Simulation summary

formula & symmetry & method & conventional cell volume (10 atoms) [Å³] \\
\hline
LaPtGe$_2$Sn & I4mm & r2SCAN-L & 223.9 \\